Computed values

TiZr3Ba4O12 (P4/mmm, #123) was studied in MPB, on r2SCAN with the gap of HSE06, where its min. pitch of two adjacent waveguides operating at 532 nm equals 834 nm.